Computed values

Calculations on CaLaAuSe3 [P21/m] with r2SCAN + SOC yield a r2SCAN gap with SOC of 0.07 eV.
With r²SCAN, we obtain for α-SrUO<sub>4</sub> a NN U–O separation of 1.97 Å and a NN Sr–O separation of 2.53 Å.
Calculations on hexagonal In2 La1 Ni4 Y1 [P-6m2] with HSE yield a formation energy of -0.43 eV atom⁻¹.
Calculations on Nb2ZnC [P63/mmc] (+1% biaxial strain in the (10-10) plane) with PET-OMat-S (machine-learned potential) yield an energy relative to the unstrained structure of 2.379 meV/atom and a mean in-plane stress (negative in compression) of 2.502 GPa.
With r²SCAN, we obtain for trigonal Rb<sub>3</sub>CmV<sub>2</sub>O<sub>8</sub> [P-3m1] a Rb 4p orbital occupancy per atom of 6.0, an occupied Rb 4p band center relative to the valence band maximum of -9.54 eV, a Cm 6d electron count per atom (filled states) of 1.2, a center of gravity of occupied Cm 6d states relative to the valence band edge E<sub>v</sub> of -3.23 eV, a Cm 5f electron count per atom (filled states) of 7.1 and a center of gravity of occupied Cm 5f states relative to the valence band edge E<sub>v</sub> of -0.67 eV.
With r2SCAN+U, we obtain for NiVO4 [Imma] a mean Bader basin volume V<sub>Bader</sub> of Ni of 7.6 Å3, a mean Bader basin volume V<sub>Bader</sub> of V of 6.4 Å3 and a mean Bader basin volume V<sub>Bader</sub> of O of 11.4 Å3.
With r²SCAN, we obtain for orthorhombic Al3 Ir4 Zn1 [Pmmm] a G of 133 GPa, a Young modulus of 339 GPa, a negative ratio of transverse to axial strain of 0.27, a crystallographic density D<sub>x</sub> of 14.2 g/cm3, a K of 247 GPa and a universal anisotropy index A^U of 0.04.
With WC, we obtain for Ta<sub>2</sub>GaC MAX phase [P6<sub>3</sub>/mmc] (+2.4% axial strain in the [1-100] direction) a near-Fermi-level density of states (DOS, window half-width ≈ 0.2 eV) of 0.405 states/eV per atom.
With r2SCAN+rVV10, we obtain for hexagonal Se8 Ta1 V3 [P-6m2] a mean Bader basin volume V<sub>Bader</sub> of Ta of 13.6 Å3, a mean Bader basin volume V<sub>Bader</sub> of V of 10.0 Å3 and a mean Bader basin volume V<sub>Bader</sub> of Se of 26.0 Å3.
Calculations on tetragonal Ag1 Ba2 Pt3 Sb4 [P-4m2] with r2SCAN+rVV10 yield a Ba 5p orbital occupancy per atom of 6.0, a centroid of the occupied Ba 5p PDOS (E<sub>F</sub> = 0) of -13.45 eV, a Pt 5d orbital occupancy per atom of 9.2, a centroid of the occupied Pt 5d PDOS (E<sub>F</sub> = 0) of -3.38 eV, an Ag 4d orbital occupancy per atom of 9.8 and a centroid of the occupied Ag 4d PDOS (E<sub>F</sub> = 0) of -5.13 eV.
With r²SCAN, we obtain for the (0001) surface plane of hexagonal Al2 Pt3 Zr1 [P6<sub>3</sub>/mmc] (half a plane of Pt termination above Al) a change in distance of the outermost Pt atoms from the slab midplane on relaxation of -0.44 Å.
With r²SCAN, we obtain for hexagonal B2 In3 O12 Ta3 [P-62m] a Kurtz–Perry effective second-harmonic generation coefficient d<sub>KP</sub> of 0.71 pm/V, a maximum SHG coefficient d for parallel pump and harmonic polarizations of 1.03 pm/V and a Miller's delta of 0.009 pm/V.
With r2SCAN + SOC, we obtain for holes in SrAl2(P2O7)2 [P-1] (remark: The holes are so heavy that they may hop rather than move in bands, which the calculation assumes) a thermoelectric power at 900 K and a carrier density of 1e+18 cm⁻³ of 822 μV K⁻¹, a thermoelectric power at 900 K and a carrier density of 1e+19 cm⁻³ of 624 μV K⁻¹, a thermoelectric power at 900 K and a carrier density of 1e+20 cm⁻³ of 425 μV K⁻¹ and a thermoelectric power at 900 K and a carrier density of 1e+21 cm⁻³ of 226 μV K⁻¹.
With r2SCAN+rVV10, we obtain for orthorhombic Ge1 N1 Ni2 Sr2 [Immm] (remark: the magnetic order is undecided) a net spin moment of 0.18 μB per atom.
With r2SCAN + SOC, we obtain for trigonal C2 K2 Pd1 [P-3m1] a σ/τ (undoped, 900 K) of 0.0028 ×10¹⁸ per Ω m s.
Calculations on hexagonal Ti<sub>2</sub>AlC(0001)/cubic TlCl(110) with r2SCAN+rVV10 with HSE06 band edges (remark: this method failed a lab check: a barrier's change between two metals on one substrate) yield a φ<sub>Bp</sub> of 1.91 eV.
Calculations on MnAs4S7 [C2/m] with r2SCAN+rVV10 yield a Curie–Weiss temperature of -95 K.
Calculations on octafluoronaphthalene (C<sub>10</sub>F<sub>8</sub>) with r2SCAN+D3(BJ)-ATM yield a formation energy of -0.86 eV atom⁻¹.
With r2SCAN+rVV10, we obtain for tetragonal In2 Mg1 S4 [I-42m] (temp. 300 K) a phonon frequency at which cumulative κ<sub>lat</sub> reaches 50% of the total of 42 cm⁻¹ and a phonon frequency at which cumulative κ<sub>lat</sub> reaches 90% of the total of 80 cm⁻¹.
With rSCAN, we obtain for rhombohedral Ba2 La1 O6 Ta1 [R-3] (P = 6 GPa) a harmonic average of the effective mass of holes over crystal directions of 1.483 m0.
With HSE, we obtain for monoclinic Cu2 Ge1 Hg1 S2 Se2 [C2] a computed direct band gap of 0.833 eV and a harmonic average of the effective mass of holes over crystal directions of 0.247 m0.
With r²SCAN, we obtain for monoclinic ordered AgTe<sub>0.5</sub>S<sub>0.5</sub> [C2] an electric field gradient (EFG) V<sub>zz</sub> at silver nuclei of -8.91 ×10²¹ V/m², a quadrupole asymmetry parameter for silver of 0.98, an electric field gradient (EFG) V<sub>zz</sub> at tellurium nuclei of 22.0 ×10²¹ V/m², a quadrupole asymmetry parameter for tellurium of 0.16, an electric field gradient (EFG) V<sub>zz</sub> at sulfur nuclei of 4.08 ×10²¹ V/m² and a quadrupole asymmetry parameter for sulfur of 0.57.
With r²SCAN, we obtain for Rh4Cu2B3 [Amm2] (remark: metallic, and in good metals electrons carry most of the heat) a K/μ of 2.56, a longitudinal speed of sound of 6.14 km s⁻¹, a shear sound velocity of 3.11 km s⁻¹, a Debye sound velocity v<sub>D</sub> of 3.49 km s⁻¹, a Debye temperature T<sub>D</sub> of 467 K and a minimum lattice contribution to the thermal conductivity of 1.4 W/m·K.
Calculations on ScNbO4 [C2/m] (at 600 K) with r²SCAN yield a phonon thermal conductivity (κ<sub>ph</sub>) of 4.8 W/m·K, a lattice thermal conductivity without isotope scattering of 4.8 W/m·K, a lattice thermal conductivity at a crystallite size of 100 nm of 3.8 W/m·K, a lattice contribution to the thermal diffusivity of 1.7 mm²/s, a constant-volume heat capacity of 2.78 MJ/(m³ K) and an anharmonic phonon linewidth as a percentage of phonon frequency (weighted by heat capacity) of 4.9.